Simulation summary

1. Ga₂I₃ (P2₁/c): r2SCAN+rVV10 unit cell volume 734.8 Å³, number of atoms in the cell 20
2. CaSrNb₂O₆ (P4/mmm): DFT (r2SCAN) volume of the conventional unit cell (10 atoms) 129.7 Å³
3. Sc₆Ni₅Ge (Immm): DFT (r2SCAN) unit cell volume (Z = 2) 386.4 Å³
4. Ge₄SSeTe₂ (I4̄2m): DFT (LDA) unit-cell volume (16 atoms) 436.8 Å³, volume per atom 27.30 Å³
5. L10 TaIr: HSEsol unit cell volume (2 atoms) 30.86 Å³
6. Zr₂Pt₃Se₁₀ (P3̄m1): PBE+D3(BJ) unit cell volume 325.8 Å³, number of atoms in the cell 15
7. TaNbN2 (P-62m): DFT (PBE) volume of the unit cell 131.2 Å³, number of atoms in the cell 12
8. cubic indium(III) arsenide (F4̄3m): DFT (PBE) unit-cell volume 235.4 Å³, number of formula units Z 4
9. ilmenite-type lithium metatantalate: DFT (LDA) unit cell volume (hexagonal axes) 319.4 Å³, number of formula units Z 6
10. Ba₂ZnO₂BrCl (Cm): MACE-MPA-0 (machine-learned potential) conventional cell volume 354.1 Å³, number of atoms in the cell 14, volume per atom 25.30 Å³
11. Ba₂IrO₃ (Immm): hybrid DFT (HSE06) conventional cell volume (Z = 2) 207.4 Å³
12. SnSi₃ (Pmma): PET-OMAD-S (machine-learned potential) unit cell volume 185.0 Å³, number of formula units Z 2
13. Hf2TiSi2 (P4/mbm): DFT (r2SCAN) cell volume V 171.1 Å³, number of formula units Z 2, volume per atom 17.11 Å³
14. bismuth copper oxytelluride (BiCuOTe) (P4/nmm): DFT (r2SCAN) cell volume (8 atoms) 156.6 Å³
15. ZrMoFe (Amm2): DFT (r2SCAN) unit-cell volume (Z = 8) 398.6 Å³
16. W₂FePt (I4/mmm): DFT (r2SCAN) unit cell volume 116.6 Å³, number of atoms in the cell 8, volume per atom 14.58 Å³